DFT results

r²SCAN predicts that MgBiBaF7 in No. 14 (300 K) has a frequency at 50% cumulative lattice thermal conductivity of 28 1/cm and a frequency at 90% cumulative lattice thermal conductivity of 288 1/cm.

r²SCAN predicts that Al5Pt2Y in No. 71 has a width of the photon-energy range with hyperbolic dispersion of 0.00 eV and an average interband ε₂ between 800 and 2500 nm of 27.

r²SCAN predicts that Rh2Ni2Y3Si4 in No. 71 has an unscreened plasma energy of the conduction electrons of 3.23 eV, a lowest principal unscreened plasma frequency of 2.90 eV, an energy of the lowest-lying plasmon of 16.63 eV, a −Re(ε)/Im(ε) at a wavelength of 633 nm of 0.11, a total solar absorptance of an opaque surface of 45 % and a fraction of daylight transmitted by a 10-nm-thick film of 35 %.

r²SCAN predicts that Ca3PtZn8 in R-3m has a reflectivity (450 nm) of 66 %, a reflectivity (550 nm) of 72 %, a reflectivity (633 nm) of 66 % and a reflectivity (650 nm) of 65 %.

r²SCAN gives Al9Ru2Y3 in No. 71 an incompressibility of 105 GPa.

r²SCAN predicts that Ga2ScZr6O3 in No. 12 has a lowest zone-centre optic mode frequency (negative when imaginary) of 74.00 1/cm.

r2SCAN+U gives NiTm2BaO5 in No. 71 a magnitude of CQ(Ni) of 53.6 MHz and a max. NQR freq. (Ni) of 26.8 MHz.

r²SCAN predicts that Al4RhLa in No. 51 has an Al 3p orbital occupancy per atom of 2.0 and an occupied Al 3p band center relative to the Fermi level of -3.62 eV.

MACE-MPA-0 (machine-learned potential) gives Nb2YK3O8 in No. 164 an average volume per atom of 18.8 Å³/atom.

r2SCAN+rVV10 gives OsPr6Cs4I13 in No. 12 a Cs 5p orbital occupancy per atom of 6.0, a barycentre of the filled part of the Cs 5p band referenced to the valence band edge Ev of -10.55 eV, a Pr 5d orbital occupancy per atom of 2.1, a barycentre of the filled part of the Pr 5d band referenced to the valence band edge Ev of -2.82 eV, an Os 5d orbital occupancy per atom of 6.8 and a barycentre of the filled part of the Os 5d band referenced to the valence band edge Ev of -2.23 eV.

r²SCAN gives CuGeC in No. 164 an average volume per atom of 13.7 Å³/atom.

G0W0+BSE gives MgPdF6 in No. 148 (at the lattice parameters of PdZnF6) a first bright exciton energy EX of 4.099 eV.